{"formula": "Ba2PdGaAl6", "sg": "R-3m", "xc": "r²SCAN", "electrons per atom (filled shells, Ga 4p)": 2.6, "band centre from the Fermi level (filled shells, Ga 4p) [eV]": -3.07, "electrons per atom (filled shells, Al 3p)": 2.3, "band centre from the Fermi level (filled shells, Al 3p) [eV]": -3.29}
{"formula": "PaBrCl3", "sg": "C2/m", "xc": "r2SCAN+rVV10", "electrons per atom (filled shells, Pa 6d)": 2.1, "electrons per atom (filled shells, Pa 5f)": 1.8, "band centre from the valence band top (filled shells, Pa 5f) [eV]": -1.42, "electrons per atom (filled shells, Br 4p)": 5.2, "band centre from the valence band top (filled shells, Br 4p) [eV]": -3.14, "electrons per atom (filled shells, Cl 3p)": 5.2}
{"formula": "Gd2AuAl6Si4", "sg": "R-3m", "xc": "r²SCAN", "electrons per atom (filled shells, Al 3p)": 2.0, "band centre from the Fermi level (filled shells, Al 3p) [eV]": -4.66, "electrons per atom (filled shells, Si 3p)": 3.2, "band centre from the Fermi level (filled shells, Si 3p) [eV]": -3.41}
{"formula": "BiGaZrO5", "sg": "C2/c", "xc": "r²SCAN", "electrons per atom (filled shells, Ga 4p)": 0.8, "band centre from the valence band top (filled shells, Ga 4p) [eV]": -3.47, "electrons per atom (filled shells, Zr 4d)": 1.7, "band centre from the valence band top (filled shells, Zr 4d) [eV]": -3.26, "electrons per atom (filled shells, O 2p)": 5.0, "band centre from the valence band top (filled shells, O 2p) [eV]": -2.30}
{"formula": "Cs3NaU3Se8", "sg": "R-3m", "xc": "r2SCAN+rVV10", "electrons per atom (filled shells, Cs 5p)": 6.0, "band centre from the valence band top (filled shells, Cs 5p) [eV]": -9.22, "electrons per atom (filled shells, U 6d)": 2.3, "electrons per atom (filled shells, U 5f)": 2.9, "band centre from the valence band top (filled shells, U 5f) [eV]": -0.85, "electrons per atom (filled shells, Se 4p)": 4.6}
{"formula": "Hf2ZrNi2Pd2As4", "sg": "Pm", "xc": "r²SCAN", "electrons per atom (filled shells, Hf 5d)": 3.1, "band centre from the Fermi level (filled shells, Hf 5d) [eV]": -3.30, "electrons per atom (filled shells, Zr 4d)": 3.1, "band centre from the Fermi level (filled shells, Zr 4d) [eV]": -3.13, "electrons per atom (filled shells, Ni 3d)": 8.9, "band centre from the Fermi level (filled shells, Ni 3d) [eV]": -2.38}
{"formula": "C20H22N2O10", "sg": "P-1", "xc": "r2SCAN+rVV10", "electrons per atom (filled shells, C 2p)": 2.6, "band centre from the valence band top (filled shells, C 2p) [eV]": -4.75, "electrons per atom (filled shells, H 1s)": 0.6, "band centre from the valence band top (filled shells, H 1s) [eV]": -5.97, "electrons per atom (filled shells, O 2p)": 4.8, "band centre from the valence band top (filled shells, O 2p) [eV]": -3.04}
{"formula": "Y2Ag2In3", "sg": "C2/m", "xc": "r²SCAN", "electrons per atom (filled shells, In 5p)": 2.4, "band centre from the Fermi level (filled shells, In 5p) [eV]": -2.77}